Calculated properties

formula; symmetry; theory; result
SnCdAs; P63mc; r2SCAN+rVV10; "cell volume V 347.5 Å³; number of formula units Z 4"
AlB2-type hafnium diboride; P6/mmm; rMS-RPBEl; "unit cell volume (3 atoms) 29.71 Å³; volume per atom 9.902 Å³"